Computed values

compound, space group, functional, result
Pt2Pd5Fe5, C2/m, r²SCAN, Fe 3d electron count per atom (filled states) 6.5; Fe 3d-band center vs. E_F (occupied states) -3.41 eV; Pd 4d electron count per atom (filled states) 9.3; Pd 4d-band center vs. E_F (occupied states) -3.13 eV; Pt 5d electron count per atom (filled states) 9.1; Pt 5d-band center vs. E_F (occupied states) -3.58 eV
IrRuCa2O6, C2/m, r²SCAN, Ru 4d electron count per atom (filled states) 5.9; Ru 4d-band center vs. VBM (occupied states) -3.61 eV; Ir 5d electron count per atom (filled states) 6.7; Ir 5d-band center vs. VBM (occupied states) -3.65 eV; O 2p electron count per atom (filled states) 5.0; O 2p-band center vs. VBM (occupied states) -4.26 eV
NpEuO4, C2/c, r²SCAN+U, Np 5f electron count per atom (filled states) 3.6; Np 5f-band center vs. VBM (occupied states) -1.50 eV; O 2p electron count per atom (filled states) 4.6; O 2p-band center vs. VBM (occupied states) -2.91 eV
PdO2, R-3m, r²SCAN+rVV10, Pd 4d electron count per atom (filled states) 7.9; Pd 4d-band center vs. VBM (occupied states) -3.73 eV; O 2p electron count per atom (filled states) 4.7; O 2p-band center vs. VBM (occupied states) -3.39 eV
Ba2AgO2Cl2, I4/mmm, r²SCAN, Cl 3p electron count per atom (filled states) 5.7; Cl 3p-band center vs. E_F (occupied states) -3.46 eV
Al4NiGd, Cmcm, r²SCAN, Gd 5d electron count per atom (filled states) 2.5; Gd 5d-band center vs. E_F (occupied states) -2.53 eV; Gd 4f electron count per atom (filled states) 7.0; Gd 4f-band center vs. E_F (occupied states) -5.14 eV; Ni 3d electron count per atom (filled states) 8.9; Ni 3d-band center vs. E_F (occupied states) -2.58 eV
ZnS polytype 54R, -, r²SCAN, Zn 3d electron count per atom (filled states) 10; Zn 3d-band center vs. VBM (occupied states) -6.13 eV; S 3p electron count per atom (filled states) 5.2; S 3p-band center vs. VBM (occupied states) -2.63 eV
C20H24CuN18O8, P-1, r²SCAN+rVV10, N 2p electron count per atom (filled states) 2.7; N 2p-band center vs. VBM (occupied states) -5.12 eV; H 1s electron count per atom (filled states) 0.6; H 1s-band center vs. VBM (occupied states) -6.17 eV
C2H8N2O7V2Zn2, P2_1, r²SCAN+U+rVV10, N 2p electron count per atom (filled states) 4.1; N 2p-band center vs. VBM (occupied states) -4.71 eV; H 1s electron count per atom (filled states) 0.6; H 1s-band center vs. VBM (occupied states) -5.05 eV; Zn 3d electron count per atom (filled states) 9.9; Zn 3d-band center vs. VBM (occupied states) -4.14 eV
Nb2SrBa3O9, P6_3/m, r²SCAN, Ba 5p electron count per atom (filled states) 5.9; Ba 5p-band center vs. VBM (occupied states) -10.70 eV; Nb 4d electron count per atom (filled states) 2.6; Nb 4d-band center vs. VBM (occupied states) -3.11 eV; O 2p electron count per atom (filled states) 5.1; O 2p-band center vs. VBM (occupied states) -1.68 eV
Pd3RhSb2, Ibam, r²SCAN, Sb 5p electron count per atom (filled states) 3.2; Sb 5p-band center vs. E_F (occupied states) -4.55 eV
Ni2Mg2Ge, Immm, r²SCAN, Ni 3d electron count per atom (filled states) 9.0; Ni 3d-band center vs. E_F (occupied states) -1.94 eV; Ge 4s electron count per atom (filled states) 1.6; Ge 4s-band center vs. E_F (occupied states) -9.29 eV; Ge 4p electron count per atom (filled states) 3.6; Ge 4p-band center vs. E_F (occupied states) -3.94 eV
InNi2La4Ge4, C2/m, r²SCAN, Ge 4p electron count per atom (filled states) 2.9; Ge 4p-band center vs. E_F (occupied states) -2.33 eV
Al2Ga3Zn3, P-1, r²SCAN, Al 3p electron count per atom (filled states) 2.3; Al 3p-band center vs. E_F (occupied states) -4.87 eV
CuNiYLa, F-43m, r²SCAN, Ni 3d electron count per atom (filled states) 8.9; Ni 3d-band center vs. E_F (occupied states) -1.73 eV; Cu 3d electron count per atom (filled states) 9.7; Cu 3d-band center vs. E_F (occupied states) -3.22 eV
C7H13ClN2O, P-1, r²SCAN+rVV10, N 2p electron count per atom (filled states) 3.1; N 2p-band center vs. VBM (occupied states) -5.47 eV; Cl 3p electron count per atom (filled states) 5.7; Cl 3p-band center vs. VBM (occupied states) -1.39 eV
CuSbS, Pmn21, r²SCAN, Cu 3d electron count per atom (filled states) 9.6; Cu 3d-band center vs. E_F (occupied states) -3.33 eV; Sb 5s electron count per atom (filled states) 1.8; Sb 5s-band center vs. E_F (occupied states) -9.27 eV; Sb 5p electron count per atom (filled states) 3.1; Sb 5p-band center vs. E_F (occupied states) -3.78 eV
Zn15Co2La2, R-3m, r²SCAN, La 5d electron count per atom (filled states) 3.3; La 5d-band center vs. E_F (occupied states) -1.97 eV; La 4f electron count per atom (filled states) 0.2; La 4f-band center vs. E_F (occupied states) -1.56 eV; Co 3d electron count per atom (filled states) 7.9; Co 3d-band center vs. E_F (occupied states) -2.00 eV
Sr2BaGeO, P4/mmm, r²SCAN+rVV10, O 2p electron count per atom (filled states) 5.4; O 2p-band center vs. E_F (occupied states) -4.57 eV
N4H16HgBr6, P4/mnc, r²SCAN+rVV10, Br 4p electron count per atom (filled states) 5.6; Br 4p-band center vs. VBM (occupied states) -1.04 eV
Al3Pd2FeTi3, P-62m, r²SCAN, Ti 3d electron count per atom (filled states) 2.9; Ti 3d-band center vs. E_F (occupied states) -2.08 eV; Fe 3d electron count per atom (filled states) 6.9; Fe 3d-band center vs. E_F (occupied states) -2.44 eV; Pd 4d electron count per atom (filled states) 9.3; Pd 4d-band center vs. E_F (occupied states) -4.03 eV
AlGa2IrSc3Ge2, Amm2, r²SCAN, Sc 3d electron count per atom (filled states) 1.9; Sc 3d-band center vs. E_F (occupied states) -2.53 eV; Ir 5d electron count per atom (filled states) 8.1; Ir 5d-band center vs. E_F (occupied states) -3.47 eV; Ga 4s electron count per atom (filled states) 1.1; Ga 4s-band center vs. E_F (occupied states) -7.67 eV
NaGaNbP3O12, R3c, r²SCAN, P 3p electron count per atom (filled states) 1.0; P 3p-band center vs. VBM (occupied states) -5.29 eV; O 2p electron count per atom (filled states) 5.0; O 2p-band center vs. VBM (occupied states) -3.05 eV
TiTe3, P2_1/m, r²SCAN+rVV10, Ti 3d electron count per atom (filled states) 2.9; Ti 3d-band center vs. E_F (occupied states) -1.97 eV; Te 5s electron count per atom (filled states) 1.9; Te 5s-band center vs. E_F (occupied states) -11.31 eV; Te 5p electron count per atom (filled states) 4.2; Te 5p-band center vs. E_F (occupied states) -2.98 eV
RuAlCa2O6, P4/mmm, r²SCAN, Al 3p electron count per atom (filled states) 0.7; Al 3p-band center vs. VBM (occupied states) -4.50 eV; Ru 4d electron count per atom (filled states) 5.6; Ru 4d-band center vs. VBM (occupied states) -4.73 eV; O 2p electron count per atom (filled states) 5.1; O 2p-band center vs. VBM (occupied states) -3.10 eV
ZnPdYSi2, I-4m2, r²SCAN, Si 3p electron count per atom (filled states) 3.3; Si 3p-band center vs. E_F (occupied states) -3.87 eV
Cm5Ru2O12, C2/m, r²SCAN, O 2p electron count per atom (filled states) 4.8; O 2p-band center vs. VBM (occupied states) -3.39 eV
C5H10CuO6, P2_1, r²SCAN+rVV10, Cu 3d electron count per atom (filled states) 9.2; Cu 3d-band center vs. VBM (occupied states) -1.80 eV; H 1s electron count per atom (filled states) 0.5; H 1s-band center vs. VBM (occupied states) -5.38 eV; C 2p electron count per atom (filled states) 2.5; C 2p-band center vs. VBM (occupied states) -5.08 eV
InRu2Mg2, Cmmm, r²SCAN, Ru 4d electron count per atom (filled states) 7.6; Ru 4d-band center vs. E_F (occupied states) -2.22 eV; In 5s electron count per atom (filled states) 1.2; In 5s-band center vs. E_F (occupied states) -5.89 eV; In 5p electron count per atom (filled states) 2.5; In 5p-band center vs. E_F (occupied states) -2.90 eV
Sn2Ag9Ca, R-3m, r²SCAN, Ag 4d electron count per atom (filled states) 9.9; Ag 4d-band center vs. E_F (occupied states) -4.87 eV; Sn 5s electron count per atom (filled states) 1.8; Sn 5s-band center vs. E_F (occupied states) -6.70 eV; Sn 5p electron count per atom (filled states) 2.9; Sn 5p-band center vs. E_F (occupied states) -2.79 eV
C26H24Cl6N2O2Pt, P-1, r²SCAN+rVV10, C 2p electron count per atom (filled states) 2.8; C 2p-band center vs. VBM (occupied states) -4.95 eV; O 2p electron count per atom (filled states) 5.0; O 2p-band center vs. VBM (occupied states) -4.34 eV; Cl 3p electron count per atom (filled states) 5.4; Cl 3p-band center vs. VBM (occupied states) -1.85 eV
C18H15ClN2O2, P-1, r²SCAN+rVV10, C 2p electron count per atom (filled states) 2.7; C 2p-band center vs. VBM (occupied states) -4.98 eV; H 1s electron count per atom (filled states) 0.7; H 1s-band center vs. VBM (occupied states) -5.70 eV; O 2p electron count per atom (filled states) 4.7; O 2p-band center vs. VBM (occupied states) -3.13 eV